First-principles data

Task: estimate the r2SCAN result for SrRu2As2 (space group I4/mmm).
Answer: ρ 7.34 g/cm3, E_hull (compound itself excluded from the hull) -117 meV per atom, cohesive energy 4.79 eV atom⁻¹ and D(EF) 0.33 per eV per atom

Task: estimate the r2SCAN+U result for AgCoF3 (space group C2/m).
Answer: ρ 5.13 g/cm3 and E_hull (compound itself excluded from the hull) 56 meV per atom

Task: estimate the r2SCAN result for KMgAs (space group P4/nmm).
Answer: ρ 2.86 g/cm3, E_hull (compound itself excluded from the hull) -123 meV per atom and cohesive energy 2.66 eV atom⁻¹

Q: What does r2SCAN give for Hf6CoGa2 (space group P-62m)?
A: The ρ is 12.28 g/cm3, the E_hull (compound itself excluded from the hull) is 11 meV per atom, the cohesive energy is 5.79 eV atom⁻¹ and the D(EF) is 1.08 per eV per atom.

Task: estimate the r2SCAN result for KNaSnTe5 (space group I4/mcm).
Answer: ρ 4.92 g/cm3, E_hull (compound itself excluded from the hull) 53 meV per atom and cohesive energy 2.61 eV atom⁻¹

Task: estimate the r2SCAN result for NdPtSi (space group I41md).
Answer: ρ 9.54 g/cm3, E_hull (compound itself excluded from the hull) -59 meV per atom and D(EF) 0.66 per eV per atom

Q: What does r2SCAN give for Y2BeO4 (space group Pnma)?
A: The ρ is 4.58 g/cm3, the E_hull (compound itself excluded from the hull) is 29 meV per atom and the cohesive energy is 6.93 eV atom⁻¹.

In experiments on LaNi5 (P6/mmm), the density is 8.3 g/cm³.
Task: estimate the r2SCAN result for CaCu5-type LaNi5 (space group P6/mmm).
Answer: ρ 8.56 g/cm3, E_hull (compound itself excluded from the hull) -42 meV per atom, cohesive energy 4.77 eV atom⁻¹ and D(EF) 0.70 per eV per atom

Q: What does r2SCAN give for NbIO6 (space group R-3)?
A: The ρ is 5.28 g/cm3, the E_hull (compound itself excluded from the hull) is 39 meV per atom and the cohesive energy is 4.42 eV atom⁻¹.

Task: estimate the r2SCAN result for MnFeRhSi (space group F-43m).
Answer: ρ 8.23 g/cm3, E_hull (compound itself excluded from the hull) 120 meV per atom, cohesive energy 4.92 eV atom⁻¹ and D(EF) 0.37 per eV per atom

Task: estimate the PBEsol result for LuScP2O8 (space group I-4m2).
Answer: ρ 5.168 g/cm3, ⟨dNN⟩ 1.657 Å, lattice parameter along the a axis 6.702 Å, length of lattice vector c 5.864 Å, average nearest-neighbor distance around Lu (CN = 8) 2.268 Å and average nearest-neighbor distance around Sc (CN = 8) 2.232 Å

Task: estimate the r2SCAN result for Li2Hf2CN2 (space group R-3m).
Answer: ρ 9.14 g/cm3, E_hull (compound itself excluded from the hull) 21 meV per atom and cohesive energy 5.98 eV atom⁻¹